ZrNiAl [#189] by r2SCAN => colour parameter L* 80, CIELAB a* -2, CIE b* 2, metric chroma C*$_{ab}$ 3
Ti3Mo3Ge2Si [P-62m] by r2SCAN => volume 15 A^3/atom
KAgAlF6 [C2] by r2SCAN => electric field gradient V$_{zz}$ at Al 1.05 ×10²¹ V/m², electric field gradient asymmetry η at the aluminum nucleus 0.42, Al quadrupolar coupling magnitude 3.73 MHz, highest Al NQR frequency 1.08 MHz
Fe$_{3}$CoAs$_{4}$ [#6] by r2SCAN => electronic DOS at the Fermi energy 0.34 per eV per atom
Sc$_{4}$AsO$_{4}$ [#87] by MS1 (remark: doubtful: it includes the strain energy of another functional's geometry) => E$_{f}$ -2.9 eV per atom
Hf$_{4}$Rh$_{3}$Cu [#139] by r2SCAN => unscreened intraband plasma energy 4.77 eV, smallest principal Drude plasma energy ħω_p 4.40 eV, lowest plasmon frequency 12.49 eV, plasmonic quality factor −ε$_{1}$/ε$_{2}$ at 633 nm 0.54, percentage of solar radiation absorbed by an opaque slab 39 %, T$_{lum}$ (film thickness 10 nm) 44 %
Fe4Rh [R-3m] by r2SCAN => unscreened intraband plasma energy 5.56 eV, smallest principal Drude plasma energy ħω_p 5.48 eV, lowest plasmon frequency 8.82 eV, plasmonic quality factor −ε$_{1}$/ε$_{2}$ at 633 nm 0.22, percentage of solar radiation absorbed by an opaque slab 38 %, T$_{lum}$ (film thickness 10 nm) 23 %
Nb$_{2}$CoIrNi$_{8}$ [#115], (1+1) SL by r2SCAN => net spin moment 0.3 μB per atom